DFT results

Q: What does r2SCAN+rVV10 give for amorphous La69Hf18Si13 oxide (remark: a learned potential made the glass)?
A: The vibrational specific heat (harmonic, T = 100 K) is 0.164 J/g·K, the vibrational specific heat (harmonic, T = 150 K) is 0.231 J/g·K, the vibrational specific heat (harmonic, T = 200 K) is 0.279 J/g·K, the vibrational specific heat (harmonic, T = 250 K) is 0.312 J/g·K, the vibrational specific heat (harmonic, T = 300 K) is 0.335 J/g·K and the vibrational specific heat (harmonic, T = 400 K) is 0.365 J/g·K.

Q: What does r2SCAN+rVV10 give for melt-quenched amorphous ZnO–In$_2$O$_3$–Ga$_2$O$_3$ (71 mol% ZnO, 15.5 mol% In$_2$O$_3$, 13.5 mol% Ga$_2$O$_3$) (remark: a learned potential made the glass)?
A: The vibrational specific heat (harmonic, T = 100 K) is 0.210 J/g·K, the vibrational specific heat (harmonic, T = 150 K) is 0.298 J/g·K, the vibrational specific heat (harmonic, T = 200 K) is 0.365 J/g·K, the vibrational specific heat (harmonic, T = 250 K) is 0.414 J/g·K, the vibrational specific heat (harmonic, T = 300 K) is 0.448 J/g·K and the vibrational specific heat (harmonic, T = 400 K) is 0.492 J/g·K.